DFT results

1. LiAsF6 (space group R-3), holes: r2SCAN+SOC (remark: The holes are so heavy that they may hop rather than move in bands, which the calculation assumes) thermopower S with 1e+18 carriers/cm³ at 900 K 967 μV K⁻¹, thermopower S with 1e+19 carriers/cm³ at 900 K 770 μV K⁻¹, thermopower S with 1e+20 carriers/cm³ at 900 K 571 μV K⁻¹, thermopower S with 1e+21 carriers/cm³ at 900 K 372 μV K⁻¹
2. Sc₃AsTe₃ (space group P2₁/m), n-type conduction: r2SCAN+SOC (remark: The undoped crystal's own electrons and holes change the coefficient by 10 μV/K or more up to 10²⁰ per cm³ at 300 K, up to 10²¹ at 600 K and up to 10²¹ at 900 K, and the second set's often at heavier doping and lower temperature too. Those values hang on the overlap, and on giving electrons and holes the same relaxation time. r2SCAN can close a real gap) thermopower S with 1e+18 carriers/cm³ at 900 K -22 μV K⁻¹, thermopower S with 1e+19 carriers/cm³ at 900 K -23 μV K⁻¹, thermopower S with 1e+20 carriers/cm³ at 900 K -27 μV K⁻¹, thermopower S with 1e+21 carriers/cm³ at 900 K -46 μV K⁻¹
3. SrLa2O4 (space group Cmcm), holes: r2SCAN+SOC thermopower S with 1e+18 carriers/cm³ at 900 K 822 μV K⁻¹, thermopower S with 1e+19 carriers/cm³ at 900 K 624 μV K⁻¹, thermopower S with 1e+20 carriers/cm³ at 900 K 425 μV K⁻¹, thermopower S with 1e+21 carriers/cm³ at 900 K 225 μV K⁻¹
4. Hf₃ZrO₈ (space group P1), hole-type charge carriers: HSE06+SOC thermopower S with 1e+18 carriers/cm³ at 900 K 828 μV K⁻¹, thermopower S with 1e+19 carriers/cm³ at 900 K 629 μV K⁻¹, thermopower S with 1e+20 carriers/cm³ at 900 K 432 μV K⁻¹, thermopower S with 1e+21 carriers/cm³ at 900 K 243 μV K⁻¹
5. Sr₂Pt₃O₈ (space group C2/m), hole-type charge carriers: r2SCAN+SOC (remark: The undoped crystal's own electrons and holes change the coefficient by 10 μV/K or more up to 10¹⁸ per cm³ at 900 K, and the second set's often at heavier doping and lower temperature too. Those values hang on the gap, and on giving electrons and holes the same relaxation time. r2SCAN usually makes a gap too narrow. HSE06 gives these bands a gap of 2.90 eV) thermopower S with 1e+18 carriers/cm³ at 900 K 749 μV K⁻¹, thermopower S with 1e+19 carriers/cm³ at 900 K 577 μV K⁻¹, thermopower S with 1e+20 carriers/cm³ at 900 K 379 μV K⁻¹, thermopower S with 1e+21 carriers/cm³ at 900 K 180 μV K⁻¹
6. Cd₂Si₂As₃P (space group C2), hole-type charge carriers: HSE06+SOC thermopower S with 1e+18 carriers/cm³ at 900 K 655 μV K⁻¹, thermopower S with 1e+19 carriers/cm³ at 900 K 460 μV K⁻¹, thermopower S with 1e+20 carriers/cm³ at 900 K 280 μV K⁻¹, thermopower S with 1e+21 carriers/cm³ at 900 K 139 μV K⁻¹
7. ZrC₅H₅Br₃ (cyclopentadienylzirconium tribromide) (space group P-1), hole-type charge carriers: r2SCAN+SOC thermopower S with 1e+18 carriers/cm³ at 900 K 734 μV K⁻¹, thermopower S with 1e+19 carriers/cm³ at 900 K 536 μV K⁻¹, thermopower S with 1e+20 carriers/cm³ at 900 K 337 μV K⁻¹, thermopower S with 1e+21 carriers/cm³ at 900 K 140 μV K⁻¹
8. Na₂PtO₃ (space group Fddd), n-type conduction: r2SCAN+SOC thermopower S with 1e+18 carriers/cm³ at 900 K -766 μV K⁻¹, thermopower S with 1e+19 carriers/cm³ at 900 K -567 μV K⁻¹, thermopower S with 1e+20 carriers/cm³ at 900 K -369 μV K⁻¹, thermopower S with 1e+21 carriers/cm³ at 900 K -174 μV K⁻¹
9. AuGaSe₂ (space group P4₂/m), n-type conduction: r2SCAN+SOC thermopower S with 1e+18 carriers/cm³ at 900 K -643 μV K⁻¹, thermopower S with 1e+19 carriers/cm³ at 900 K -446 μV K⁻¹, thermopower S with 1e+20 carriers/cm³ at 900 K -258 μV K⁻¹, thermopower S with 1e+21 carriers/cm³ at 900 K -112 μV K⁻¹
10. Na₂PtH₄ (space group I4/mmm), hole-type charge carriers: HSE06+SOC thermopower S with 1e+18 carriers/cm³ at 900 K 809 μV K⁻¹, thermopower S with 1e+19 carriers/cm³ at 900 K 611 μV K⁻¹, thermopower S with 1e+20 carriers/cm³ at 900 K 413 μV K⁻¹, thermopower S with 1e+21 carriers/cm³ at 900 K 214 μV K⁻¹
11. Ca₂Bi₂O₅ (space group P2₁/c), hole-type charge carriers: HSE06+SOC thermopower S with 1e+18 carriers/cm³ at 900 K 699 μV K⁻¹, thermopower S with 1e+19 carriers/cm³ at 900 K 501 μV K⁻¹, thermopower S with 1e+20 carriers/cm³ at 900 K 305 μV K⁻¹, thermopower S with 1e+21 carriers/cm³ at 900 K 124 μV K⁻¹
12. Ta₂PdS₆ (space group C2/m), n-type conduction: r2SCAN+SOC (remark: The undoped crystal's own electrons and holes change the coefficient by 10 μV/K or more up to 10²⁰ per cm³ at 300 K, up to 10²⁰ at 600 K and up to 10²¹ at 900 K, and the second set's often at heavier doping and lower temperature too. Those values hang on the overlap, and on giving electrons and holes the same relaxation time. r2SCAN can close a real gap. HSE06 gives these bands a gap of 0.32 eV) thermopower S with 1e+19 carriers/cm³ at 900 K -10 μV K⁻¹, thermopower S with 1e+20 carriers/cm³ at 900 K -31 μV K⁻¹, thermopower S with 1e+21 carriers/cm³ at 900 K -77 μV K⁻¹